DFT results

| Crystal | Space group | Case | Functional | Result |
|---|---|---|---|---|
| intermetallic PdCu2Al3 | P4/mmm, no. 123 | ε_biax = +1.6% in the (001) plane | DFT-PBEsol | density of electronic states g(E) within roughly 0.2 eV on either side of the Fermi level 0.260 states/eV per atom; strain energy 2.734 meV/atom; half-trace of the in-plane stress tensor (compression negative) 2.403 GPa |
| intermetallic TiMnPd6 | P4/mmm, no. 123 | under an applied pressure of 10 GPa | DFT (LDA) | density of electronic states g(E) within roughly 0.2 eV on either side of the Fermi level 0.693 states/eV per atom; spin polarization near the Fermi level 29.66 %; largest local magnetic moment (spin contribution) 3.670 Bohr magnetons |
| yttrium palladium antimonide YPd2Sb | Fm-3m, no. 225 | - | hybrid DFT (HSE06) | density of electronic states g(E) within roughly 0.2 eV on either side of the Fermi level 0.178 states/eV per atom; mean Fermi velocity ⟨vF⟩ 6.123 10⁵ m/s; C11 114.6 GPa; C12 117.4 GPa; C44 41.86 GPa |
| intermetallic MgCd3Ga5 | Fmm2, no. 42 | - | DFT (r2SCAN) | density of electronic states g(E) within roughly 0.2 eV on either side of the Fermi level 0.346 states/eV per atom |
| La2Pd2Au3 | C2/m | +0.75% biaxial strain in the (010) plane | vdW-DF-cx | density of electronic states g(E) within roughly 0.2 eV on either side of the Fermi level 0.444 states/eV per atom |
| intermetallic MoFe2Pt3 | P4/mmm, no. 123 | - | DFT-PBEsol | density of electronic states g(E) within roughly 0.2 eV on either side of the Fermi level 0.661 states/eV per atom; spin polarization near the Fermi level -13.72 %; largest local magnetic moment (spin contribution) 2.931 Bohr magnetons |
| intermetallic Ti3Mo2 | I4/mmm, no. 139 | - | DFT (LDA) | density of electronic states g(E) within roughly 0.2 eV on either side of the Fermi level 1.567 states/eV per atom |
| intermetallic Ti3Fe | Immm, no. 71 | - | DFT (r2SCAN) | density of electronic states g(E) within roughly 0.2 eV on either side of the Fermi level 0.969 states/eV per atom; mean Fermi velocity ⟨vF⟩ 2.396 10⁵ m/s |